First-principles data

Task: estimate the DFT-PBE result for platinum monoboride (PtB) (P6₃/mmc, hexagonal).
Answer: cell volume 44.60 Å³ and number of atoms in the cell 4

Q: What does r²SCAN+rVV10 give for Bi₂TeSe₂ (Pnma, orthorhombic)?
A: The cell volume is 609.2 Å³ and the number of formula units Z is 4.

Q: What does DFT (r2SCAN) give for c-boron monoarsenide?
A: The cell volume is 109.5 Å³ and the number of formula units Z is 4.

Q: What does HSEsol give for NbCu₂KS₄ (Ama2, orthorhombic)?
A: The cell volume (32 atoms) is 741.1 Å³.

Task: estimate the DFT-PBEsol result for Ge₂ZrSnO₆ (R3m, rhombohedral).
Answer: cell volume (hexagonal axes, Z = 3) 415.9 Å³ and volume per atom 13.86 Å³

Q: What does DFT-PBEsol give for Al₅NP₄ (Imm2, orthorhombic)?
A: The cell volume is 359.6 Å³ and the number of atoms in the cell is 20.

Q: What does MS1 give for Al₃CuLa₃Si₂ (P6̄2m, hexagonal)?
A: The cell volume is 196.0 Å³ and the number of formula units Z is 1.

Q: What does DFT-PBEsol give for LaNiCu2 (P-1)?
A: The cell volume is 132.3 Å³ and the number of atoms in the cell is 8.

Q: What does r²SCAN+rVV10 give for Tl2AgPaTe4 (P2/m)?
A: The cell volume is 260.1 Å³ and the number of atoms in the cell is 8.

Task: estimate the DFT (r2SCAN) result for Nb₄C₂SbAs (P6̄m2, hexagonal).
Answer: cell volume 121.2 Å³, number of atoms in the cell 8 and volume per atom 15.15 Å³

Task: estimate the AM05 result for Cu₂PdCoN (P4/mmm, tetragonal).
Answer: cell volume 54.62 Å³, number of formula units Z 1 and volume per atom 10.92 Å³

Task: estimate the optB86b-vdW result for BaAs₄O₆Te (P6/mmm, hexagonal).
Answer: cell volume 203.6 Å³ and number of formula units Z 1